Mo3Ba6O14 (P3); DFT (r2SCAN); unit-cell edge length a: 9.617 Å; lattice constant c: 5.182 Å; density ρ: 5.345 g/cm³; nearest-neighbor distance averaged over all atoms: 2.076 Å